{"formula": "Cs₂TlMnBr₆", "sg": "Fm3̄m, cubic", "xc": "r²SCAN+U+rVV10", "field gradient Vzz (Cs) [×10²¹ V/m²]": -0.10, "field gradient's asymmetry (Cs)": 0.00, "quadrupole coupling size (Cs) [MHz]": 0.0082, "highest NQR line (Cs) [MHz]": 0.0017, "field gradient Vzz (Tl) [×10²¹ V/m²]": 0.95, "field gradient's asymmetry (Tl)": 0.00}
{"formula": "CaCdSe2", "sg": "P3m1", "case": "neutral Se vacancy", "xc": "r²SCAN+rVV10", "change of the net moment by a vacancy [μB]": 0.00}
{"formula": "barium ditelluride", "sg": "I4/mcm, tetragonal", "xc": "r²SCAN+rVV10", "mean phonon frequency (Ba) [cm-1]": 83, "mean phonon frequency (Te) [cm-1]": 88}
{"formula": "chalcopyrite MgSiAs2", "sg": "I-42d", "xc": "ensemble Monte Carlo (on r²SCAN's valleys corrected by HSE06)", "fall of the electrons' velocity between the field of its maximum and twice that field [%]": 18, "maximum drift velocity of electrons [10⁷ cm/s]": 1.16, "field at which electrons reach 90% of their maximum velocity [kV/cm]": 32, "electron mobility along the field by Monte Carlo [cm²/(V s)]": 570, "mean energy of electrons at 100 kV/cm [eV]": 0.370, "mean velocity of electrons over their first 50 nm at 100 kV/cm [10⁷ cm/s]": 1.66}